compound & space group & functional & remark & result \\
\hline
tetragonal Li$_2$PdH$_2$ (lithium palladium hydride) & I4/mmm, #139 & PBE & - & unit cell volume (10 atoms) 100.1 Å³ \\
trigonal MoCoGaC (molybdenum cobalt gallium carbide) & P$\bar{3}$m1, #164 & r²SCAN+rVV10 & - & cell volume (8 atoms) 92.94 Å³ \\
monoclinic BiNi$_2$Te$_3$ (bismuth nickel telluride) & C2/m, #12 & r²SCAN+rVV10 & - & cell volume V (Z = 4) 562.1 Å³; volume per atom 23.42 Å³ \\
orthorhombic C$_7$H$_9$N & Fdd2, #43 & PET-OMat-S+D3(BJ) (machine-learned potential) & - & cell volume V (Z = 8) 1220 Å³ \\
Y3ZnN & Pnma & r²SCAN & - & unit-cell volume (Z = 4) 425.2 Å³ \\
hexagonal SnC (tin carbide) & P6$_3$/mmc, #194 & MACE-MPA-0 (machine-learned potential) & doubtful: it relaxed to a cell whose proportions differ from the given one's by over 8% & volume of the unit cell 60.26 Å³; number of atoms in the cell 4 \\
tetragonal Al1 O2 S1 Y1 & P4mm, #99 & BEEF-vdW & - & volume of the conventional unit cell (5 atoms) 74.62 Å³ \\
trigonal CaMg$_2$N$_2$ (calcium magnesium nitride) & P$\bar{3}$m1, #164 & CHGNet 0.3.0 (machine-learned potential) & - & unit cell volume 67.48 Å³; number of atoms in the cell 5 \\
monoclinic AgAuSn$_2$Te$_4$ (silver gold tin telluride) & P2/m, #10 & r²SCAN+rVV10 & - & volume of the unit cell 215.4 Å³; number of formula units Z 1; volume per atom 26.92 Å³ \\
hexagonal Zr-V compound ZrV$_2$ & P6/mmm, #191 & PBEsol & - & volume of the unit cell (Z = 1) 48.77 Å³ \\
Sn2NbTe6 & P-1 & r²SCAN+rVV10 & - & unit cell volume (36 atoms) 1115 Å³ \\
BaSrLi & I4mm & PBEsol & - & volume of the unit cell (6 atoms) 264.0 Å³ \\
rhombohedral AlIn$_2$GaO$_6$ (aluminum indium gallium oxide) & R3, #146 & PBE & - & unit-cell volume (hexagonal axes, 30 atoms) 337.1 Å³ \\
orthorhombic Mg1 O4 Si1 Zn1 & Imma, #74 & MACE-MPA-0 (machine-learned potential) & - & unit-cell volume (Z = 4) 284.8 Å³; volume per atom 10.17 Å³ \\
orthorhombic CoNiInSb (cobalt nickel indium antimonide) & Pmn2$_1$, #31 & r²SCAN & - & conventional cell volume 135.4 Å³; number of formula units Z 2 \\
trigonal CdHgTe$_2$ (cadmium mercury telluride) & P3m1, #156 & Stillinger-Weber (force field) & - & volume of the conventional unit cell 135.4 Å³; number of formula units Z 1; volume per atom 33.84 Å³ \\
orthorhombic Pd-Al-Sn compound Pd$_8$AlSn$_2$ & Immm, #71 & r²SCAN & - & volume of the unit cell 357.1 Å³; number of formula units Z 2 \\
hexagonal SrP (strontium phosphide) & P$\bar{6}$2m, #189 & LAK & - & volume of the conventional unit cell (Z = 6) 348.0 Å³ \\
orthorhombic Ba-Au-Bi compound BaAu$_2$Bi$_4$ & Cmmm, #65 & r²SCAN+rVV10 & - & unit cell volume 414.4 Å³; number of formula units Z 2 \\
rhombohedral B1 Br1 Cd2 Cl1 K1 O3 & R3, #146 & MACE-MPA-0 (machine-learned potential) & - & volume of the unit cell (hexagonal axes) 710.0 Å³; number of formula units Z 3 \\
tetragonal SiSe$_2$ (silicon diselenide) & I$\bar{4}$2d, #122 & PET-OMat-S (machine-learned potential) & - & unit cell volume 333.8 Å³; number of formula units Z 4 \\
β-cristobalite silica & I$\bar{4}$2d, #122 & Tersoff (force field) & - & volume of the unit cell 191.2 Å³; number of atoms in the cell 12 \\
Ba2CuWO6 & Fm-3m & PET-OMat-S (machine-learned potential) & - & volume of the unit cell 554.7 Å³; number of formula units Z 4 \\
hexagonal Ta$_3$VN$_4$ (tantalum vanadium nitride) & P$\bar{6}$m2, #187 & PBEsol & - & cell volume V 80.98 Å³; number of formula units Z 1 \\
orthorhombic Fe-Pt-Ni compound Fe$_2$PtNi & Pmmm, #47 & PBEsol & - & volume of the unit cell 48.64 Å³; number of formula units Z 1 \\
rhombohedral GaAl$_6$P$_7$ (gallium aluminum phosphide) & R3m, #160 & MACE-MPA-0 (machine-learned potential) & - & volume of the unit cell (hexagonal axes, Z = 3) 870.2 Å³ \\
hexagonal Hf-Pt-Al compound Hf$_6$PtAl$_2$ & P$\bar{6}$2m, #189 & HSE06 & - & conventional cell volume (Z = 1) 182.7 Å³ \\
rhombohedral C5 Hf2 Nb1 W1 Zr1 & R3m, #160 & r²SCAN & - & unit cell volume (hexagonal axes) 353.4 Å³; number of atoms in the cell 30 \\
VTiC2 & P-6m2 & PBEsol & - & cell volume V (Z = 1) 37.21 Å³ \\
2H-copper indium oxide & P6$_3$/mmc, #194 & PET-MAD-S 1.6 (machine-learned potential) & - & unit cell volume (Z = 2) 109.2 Å³; volume per atom 13.65 Å³ \\
monoclinic Ge2 Hf1 Si2 Ta3 & Pm, #6 & optB86b-vdW & - & conventional cell volume 131.3 Å³; number of atoms in the cell 8; volume per atom 16.41 Å³ \\
tetragonal CdHgZn$_2$Se$_4$ (cadmium mercury zinc selenide) & I$\bar{4}$, #82 & HSE06 & - & unit-cell volume (16 atoms) 415.7 Å³; volume per atom 25.98 Å³ \\